Calculations on RbTlAl2Br8 (space group R-3, #148) with r2SCAN+SOC yield an energy separation of the spin-split valence bands of 0.00 meV, a coefficient α of the SOC-induced valence-band spin splitting of 0.00 eV Å, a spin splitting of the conduction band of 0.00 meV and a conduction band spin splitting parameter α_c of 0.00 eV Å.
With r2SCAN+U, we obtain for K2CoCl2F4 (space group C2/m, #12) a max. atomic-sphere spin moment m_s of 1.05 μ_B.
Calculations on Y4CoRh (space group C2/c, #15) with r2SCAN meta-GGA yield a V_zz(Co) of -1.63 ×10²¹ V/m², an electric field gradient asymmetry η at the cobalt nucleus of 0.50, a Co quadrupolar coupling constant C_Q (absolute value) of 16.5 MHz, a highest Co NQR frequency of 3.45 MHz, a V_zz(Rh) of 7.03 ×10²¹ V/m² and an electric field gradient asymmetry η at the rhodium nucleus of 0.32.
Calculations on La2C2F (space group C2/c, #15) with r2SCAN meta-GGA yield a per-atom electron population of the occupied La(5d) states of 1.7, a normalized first moment of the occupied La 5d projected density of states about E_F of -2.84 eV, a per-atom electron population of the occupied La(4f) states of 0.2, a normalized first moment of the occupied La 4f projected density of states about E_F of -2.56 eV, a per-atom electron population of the occupied C(2p) states of 2.8 and a normalized first moment of the occupied C 2p projected density of states about E_F of -3.67 eV.
With r2SCAN meta-GGA, we obtain for MgNbZn2 (space group P4/mmm) (remark: metallic, and in good metals electrons carry most of the heat) an electronic thermal conductivity κ_e at 300 K estimated using the Wiedemann-Franz law of 48 W/m·K, a B/G of 1.65, a longitudinal sound velocity v_L of 5.29 km s⁻¹, a shear wave velocity of 3.06 km s⁻¹, a Debye-averaged speed of sound of 3.40 km s⁻¹, a Debye temperature T_D of 400 K and a theoretical minimum κ_L of 0.99 W/m·K.
Calculations on MoPt2Zn (space group P4/mmm, #123) with r2SCAN meta-GGA yield a shear modulus G of 104 GPa, a tensile modulus of 270 GPa, a Poisson's ratio ν of 0.30, a mass density of 15.6 g/cm³, a K of 229 GPa and a universal anisotropy of 0.64.
Calculations on Ag5Os2Cl12 (space group P-1, #2) with r2SCAN+rVV10 yield a DOS at the Fermi level (SOC included) of 0.31 per eV per atom.
Calculations on S on P's site in Sr3ScP3 (space group P21/c) (site 4e at 0.38 0.08 0.66, in the growth that favours it most) with r2SCAN+rVV10 with HSE06 band edges (remark: further charges may be stable) yield an E_form (E_F at midgap) of 0.32 eV.
With r2SCAN meta-GGA, we obtain for Ba3Mg2Zn4 (space group C2/m, #12) a first-neighbor distance r(Zn–Zn) of 2.72 Å, a distance between the nearest magnesium and zinc atoms of 2.81 Å and a distance between the nearest barium and zinc atoms of 3.20 Å.
Calculations on Bi2Ge3Se6 (space group R3m, #160) with r2SCAN+rVV10 yield a DOS at the Fermi level (SOC included) of 0.19 per eV per atom.
Calculations on the (110) surface of Zr2Pt2AlBi (space group I-42d) (11.2 Å film) with optB88-vdW (remark: doubtful: it includes the strain energy of another functional's geometry) yield a surface energy of 1.79 J/m^2.
Calculations on Cs2PbTe2 (space group Ibam) (-1.2% biaxial strain in the (001) plane) with DFT (PBEsol) (remark: doubtful) yield a reciprocal of the direction-averaged inverse hole effective mass of 0.861 m_0.
Calculations on AgNb3O8 (space group Cm, #8) with r2SCAN meta-GGA yield a V_zz(Ag) of -12.0 ×10²¹ V/m² and an electric field gradient asymmetry η at the silver nucleus of 0.39.
Calculations on Y2CoRuO6 (space group P21/c) with r2SCAN+U yield a theoretical minimum direct band gap of 0.55 eV.
Calculations on a Bi-for-Al substitution in O-Al-Hf glass (25 at.% Al and 12.5 at.% Hf, balance O) (mean over sites) with HSE06 hybrid DFT (remark: this method missed its lab check; a learned potential made the glass; only 1 of 6 sites gave a value) yield a vertical charge transition level above the VBM, charge 0 to -1 of 5.17 eV and a vertical trap depth below the conduction band edge for q = 0 → -1 of 0.56 eV.
With r2SCAN+rVV10, we obtain for the (001) facet of Sc2Te3 (space group Fddd, #70) a surface ionization potential of 5.16 eV.